DFT results

formula & space group & system & functional & remark & result \\
\hline
D022 VAl3 & - & Sc on the Al site (Sc_Al) (site 1 of 2), 1 in 27 & LDA & doubtful: the average over energy may be far from the value at the Fermi level itself, and can even change the other way & DOS near EF (about ±0.4 eV) 0.382 states/eV per atom \\
F8 I1 Rb3 & P63mc & - & r²SCAN & - & average volume per atom 18.1 Å³/atom \\